Calculated properties

Sc4N2O3 [No. 12]
functional: DFT (PBEsol)
unit cell volume: 219.3 Å³
number of formula units Z: 2
volume per atom: 12.18 Å³

beta-cobalt
functional: DFT-LDA
unit cell volume: 40.53 Å³
number of atoms in the cell: 4